Simulation summary

Q: What does r2SCAN+U+rVV10 give for RbTl3Mn2Cl9 [P-3m1]?
A: The degree of transport spin polarisation is 100 %.

Task: estimate the DFT (r2SCAN) result for trigonal KCeCu2P2 [P-3m1].
Answer: degree of transport spin polarisation 44 %

Q: What does r2SCAN+rVV10 give for Cs3U3SnS8 [R-3m]?
A: The degree of transport spin polarisation is 100 %.

Task: estimate the r2SCAN+U result for tetragonal BaU4O10 [I4/mmm].
Answer: degree of transport spin polarisation 100 %

Q: What does r2SCAN+U+rVV10 give for Rb2Cu2Cl5 [Ima2]?
A: The degree of transport spin polarisation is 1 %.

Task: estimate the DFT (r2SCAN) result for hexagonal Ba2Sr6Mg [P-6m2].
Answer: degree of transport spin polarisation 7 %

Task: estimate the DFT (r2SCAN) result for CaPdNpSe3 [P21/m].
Answer: degree of transport spin polarisation 1 %

Task: estimate the DFT (r2SCAN) result for tetragonal PdCrTeO6 [P42nm].
Answer: degree of transport spin polarisation 33 %